SbPTe (P4/nmm) was studied in rVV10, where its energy of formation equals 0.30 eV/atom.

H in an interstitial position in BS$_{2}$ (P2$_{1}$/c) (in the growth environment that most promotes this defect) was studied in r²SCAN+rVV10 with HSE06 band edges, where its formation energy with Fermi level at valence band top (charge +1) equals 0.72 eV, its formation energy with Fermi level at valence band top (charge 0) equals 1.97 eV and its formation energy with Fermi level at valence band top (charge -1) equals 3.29 eV.

Within HSE06 with spin–orbit coupling, holes in the valence band of Ga$_{3}$Sr$_{3}$N$_{5}$ (P$\bar{1}$) is found to have a Seebeck coefficient at 900 K (doping 1e+18 per cm³) of 744 μV/K, a Seebeck coefficient at 900 K (doping 1e+19 per cm³) of 546 μV/K, a Seebeck coefficient at 900 K (doping 1e+20 per cm³) of 349 μV/K and a Seebeck coefficient at 900 K (doping 1e+21 per cm³) of 164 μV/K.

ScYS (P3m1) was studied in hybrid DFT (HSE06), where its sizes of the largest moments within atomic spheres (Sc) equals 0.28 μB and its sizes of the largest moments within atomic spheres (Y) equals 0.19 μB.

IrAcLiO$_{5}$ (C2/c) was studied in DFT (r2SCAN), where its distance to the next valence band of its spin equals 0.02 eV.

MgYbGe (Pnma) was studied in DFT (r2SCAN), where its electrons per atom (filled shells, Yb 5d) equals 1.9, its band centre from the Fermi level (filled shells, Yb 5d) equals -3.53 eV, its electrons per atom (filled shells, Yb 4f) equals 13.8, its band centre from the Fermi level (filled shells, Yb 4f) equals -0.23 eV, its electrons per atom (filled shells, Ge 4s) equals 1.4 and its band centre from the Fermi level (filled shells, Ge 4s) equals -8.74 eV.

SrCo4As12 (Im-3) was studied in DFT (r2SCAN), where its mean Bader basin volume (Sr) equals 16.6 Å³, its mean Bader basin volume (Co) equals 11.6 Å³ and its mean Bader basin volume (As) equals 18.9 Å³.

A Ba vacancy in cubic double perovskite WMgBa$_{2}$O$_{6}$ (in the growth environment that most promotes this defect) was studied in r²SCAN with HSE06 band edges (remark: further charges may be stable), where its formation energy with Fermi level at valence band top (charge +2) equals 2.60 eV, its formation energy with Fermi level at valence band top (charge +1) equals 3.39 eV, its formation energy with Fermi level at valence band top (charge 0) equals 4.49 eV, its formation energy with Fermi level at valence band top (charge -1) equals 4.74 eV and its formation energy with Fermi level at valence band top (charge -2) equals 5.82 eV.

Within DFT (r2SCAN), FeIr$_{2}$Si (Cmcm) is found to have a nearest neighbours (Ir–Si) of 2.40 Å and a nearest neighbours (Ir–Fe) of 2.66 Å.

NbTe$_{2}$ (P$\bar{6}$m2) was studied in r²SCAN+rVV10, where its states at the Fermi level equals 0.43 per eV per atom.

Within HSE06 with independent particles, at long wavelengths, MoTlF$_{4}$ (C2/c) is found to have a long-wave birefringence by independent particles on HSE06's bands of 0.037 and a long-wave refractive index by independent particles on HSE06's bands of 1.74.

Within r²SCAN+U, Cr$_{2}$MnZnF$_{8}$ (C2/m) is found to have a rms displacement along one axis at 298 K (Zn) of 0.094 Å, a rms displacement along one axis at 298 K (Mn) of 0.098 Å, a rms displacement along one axis at 298 K (Cr) of 0.091 Å and a rms displacement along one axis at 298 K (F) of 0.122 Å.